Calculated properties

[PBE+U] FeAgBO3 (P-1): unit cell volume = 142.8 Å³, number of formula units Z = 2
[rVV10] Pb2TeBr2 (C2/m): unit cell volume (Z = 2) = 356.2 Å³
[PET-MAD-S 1.6+D3(BJ) (machine-learned potential)] Ga2InN3 (P3m1): unit cell volume = 151.4 Å³, number of formula units Z = 2
[DFT-r2SCAN] PdAg2F8 (C2/m): unit cell volume (22 atoms) = 296.1 Å³
[DFT-PBEsol] Nb5Ag (Cmmm): unit cell volume = 208.0 Å³, number of formula units Z = 2
[DFT-r2SCAN] GdIn3O6 (R3): unit cell volume (hexagonal axes, Z = 3) = 400.5 Å³
[PET-OMat-S (machine-learned potential)] C (C2/m): unit cell volume = 74.05 Å³, number of atoms in the cell = 12
[r2SCANh] CsCa8Ga8GeTa3Si6O42 (P1): unit cell volume (69 atoms) = 870.1 Å³, volume per atom = 12.61 Å³
[PET-OMat-S (machine-learned potential)] MnLiAs (P4/nmm): unit cell volume (Z = 2) = 89.34 Å³
[DFT-PBEsol] CoCuSi2As2 (R3m): unit cell volume (hexagonal axes) = 271.7 Å³, number of atoms in the cell = 18, volume per atom = 15.09 Å³
[r2SCAN+rVV10] SrPbBi2TiNb2O12 (I4mm): unit cell volume (Z = 2) = 492.5 Å³
[DFT-PBE] AlGaIn2As4 (P-42m): unit cell volume (8 atoms) = 211.7 Å³